Calculated properties

Formula  Symmetry  Theory  Unit cell volume [Å³]  Number of atoms in the cell
Ag3Al2GaS6  P31m  DFT-r2SCAN  221.9  12